orthorhombic Sr<sub>3</sub>Ni<sub>2</sub> [Cmmm] by DFT-r2SCAN → nickel electric field gradient (V<sub>zz</sub>) 2.39 ×10²¹ V/m², electric field gradient asymmetry η at the nickel nucleus 0.74, Ni NQCC (absolute value) 9.36 MHz, frequency of the uppermost Ni NQR line 5.09 MHz
Tb2O(SeO3)2 [P42/ncm] by DFT-r2SCAN → selenium electric field gradient (V<sub>zz</sub>) -35.8 ×10²¹ V/m², electric field gradient asymmetry η at the selenium nucleus 0.03